r2SCAN run on GaAuNa (P6̄2m, no. 189) finished: density = 8.18 g/cm³, cohesive energy = 2.79 eV/atom, states at Fermi level = 0.35 per eV per atom